DFT results

CoLaSb$_{2}$ (P4/nmm) / r²SCAN / unit cell volume (8 atoms) 197.6 Å³